Computed values

Cu2HgSnS2Se2 in C2 | DFT (PBEsol) | unit cell volume (16 atoms) 359.7 Å³ | volume per atom 22.48 Å³
LaYCu2In6 in Amm2 | DFT (PBEsol) | unit cell volume 452.5 Å³ | number of atoms in the cell 20
CaCN2 in R-3m | DFT (r2SCAN) | unit cell volume (hexagonal axes) 173.8 Å³ | number of atoms in the cell 12
Ti5Ru3 in P4/mmm | hybrid DFT (HSE06) | unit cell volume 118.4 Å³ | number of atoms in the cell 8
K3NbO8 in I-42m | DFT (PBE) | unit cell volume 383.9 Å³ | number of atoms in the cell 24
CoNiRu in Imm2 | DFT (PBEsol) | unit cell volume (6 atoms) 67.36 Å³
α-cristobalite-like CO2 in P41212 | PBE+D3(BJ) | unit cell volume (12 atoms) 92.07 Å³
WN2 in P6422 | MACE-MPA-0 (machine-learned potential) | unit cell volume 192.1 Å³ | number of formula units Z 3